Computed values

r2SCAN predicts that tetragonal rhodium monoboride (space group I41md, tetragonal) has a unit cell volume (8 atoms) of 82.00 Å³.
PET-OMAD-S (machine-learned potential) predicts that TiCu3 (space group Pmmn) has a unit cell volume (Z = 2) of 99.34 Å³ and a volume per atom of 12.42 Å³.
r2SCAN gives B2 PdCu (space group Pm-3m, cubic) a unit cell volume of 26.56 Å³ and a number of formula units Z of 1.
PBE predicts that cubic PbZrO3 (space group Pm-3m) has a unit cell volume of 73.42 Å³, a number of formula units Z of 1 and a volume per atom of 14.68 Å³.
PBEsol gives orthorhombic Pb2Zn6Se4Te3S (space group Fmm2, orthorhombic) a unit cell volume of 1744 Å³ and a number of atoms in the cell of 64.
PET-MAD-S 1.6 (machine-learned potential) gives MgTe (space group P3m1) a unit cell volume (Z = 6) of 405.5 Å³.
r2SCAN predicts that trigonal Pb2H3Br (space group P-3m1, trigonal) has a unit cell volume of 107.6 Å³ and a number of atoms in the cell of 6.
PBEsol predicts that wurtzite MgO (space group P63mc) has a unit cell volume of 47.46 Å³ and a number of formula units Z of 2.
PBEsol predicts that tetragonal Hf3ZrC2N2 (space group I4/mmm, tetragonal) has a unit cell volume (16 atoms) of 190.2 Å³.
MACE-MPA-0 (machine-learned potential) gives Li2CuAsS4 (space group I-42m) a unit cell volume of 319.2 Å³ and a number of atoms in the cell of 16.
r2SCAN gives orthorhombic SrCaZnSi3 (space group Fmmm, orthorhombic) a unit cell volume of 1053 Å³ and a number of formula units Z of 8.
TM predicts that tetragonal RbSrSb (space group P4/nmm, tetragonal) has a unit cell volume (6 atoms) of 267.7 Å³ and a volume per atom of 44.61 Å³.
PET-OMat-S (machine-learned potential) gives tetragonal HfCu4Zn4 (space group I4/mmm, tetragonal) (remark: doubtful: it relaxed to a cell whose proportions differ from the given one's by over 8%) a unit cell volume of 255.7 Å³, a number of atoms in the cell of 18 and a volume per atom of 14.21 Å³.
PET-OMAD-S (machine-learned potential) predicts that orthorhombic NiPd3O4 (space group Fmmm, orthorhombic) has a unit cell volume (32 atoms) of 372.3 Å³.
r2SCAN gives monoclinic InRhCu10 (space group Cm, monoclinic) a unit cell volume (Z = 2) of 300.9 Å³ and a volume per atom of 12.54 Å³.
PBE gives W2Ni (space group I4/mmm) a unit cell volume (Z = 2) of 87.17 Å³.
r2SCAN predicts that rhombohedral copper metastannate (space group R-3, rhombohedral) has a unit cell volume (hexagonal axes, Z = 6) of 339.2 Å³.
r2SCAN+SOC predicts that orthorhombic LaRuGeSi2 (space group Fmm2, orthorhombic) has a unit cell volume of 374.2 Å³ and a number of atoms in the cell of 20.
PET-OMat-S (machine-learned potential) predicts that orthorhombic Zr3TiSe8 (space group Cmmm, orthorhombic) has a unit cell volume of 624.9 Å³ and a number of formula units Z of 2.
r2SCAN+rVV10 predicts that tetragonal Ti2AuH2 (space group I4/mmm, tetragonal) has a unit cell volume of 108.4 Å³ and a number of formula units Z of 2.
r2SCAN predicts that orthorhombic B5PAs2Sb2 (space group Imm2, orthorhombic) has a unit cell volume (20 atoms) of 299.2 Å³.
r2SCAN+rVV10 gives rhombohedral Tl2ScInBr6 (space group R-3, rhombohedral) a unit cell volume (hexagonal axes) of 1010 Å³ and a number of atoms in the cell of 30.
r2SCAN+U predicts that Ba2SmMoO6 (space group P-1) has a unit cell volume of 153.6 Å³ and a number of atoms in the cell of 10.
r2SCAN+rVV10 gives tetragonal Zr7Ni8Sn4Sb4 (space group I-4m2, tetragonal) a unit cell volume (46 atoms) of 890.6 Å³.
LDA predicts that tetragonal W2RuPt (space group P4/mmm, tetragonal) has a unit cell volume (Z = 1) of 57.97 Å³.
r2SCAN gives hexagonal Nb3Zr3VBi2 (space group P-62m, hexagonal) a unit cell volume (Z = 1) of 188.4 Å³.
r2SCAN gives tetragonal BaNi2O2 (space group I41/amd, tetragonal) a unit cell volume (20 atoms) of 321.4 Å³.
PBE predicts that Hf5CoBi3 (space group P63/mcm) has a unit cell volume of 391.5 Å³ and a number of formula units Z of 2.
BLYP+D3(BJ) predicts that CsLiTeBr6 (space group P312) has a unit cell volume (Z = 1) of 337.3 Å³.
r2SCAN gives Mg4InSe5 (space group I4/mmm) a unit cell volume (Z = 2) of 431.0 Å³.
r2SCAN predicts that spinel ZnGa2O4 (space group Fd-3m) has a unit cell volume of 577.9 Å³, a number of atoms in the cell of 56 and a volume per atom of 10.32 Å³.
r2SCAN+rVV10 gives orthorhombic NaZrNSe (space group Pmmn, orthorhombic) a unit cell volume (Z = 2) of 148.2 Å³ and a volume per atom of 18.53 Å³.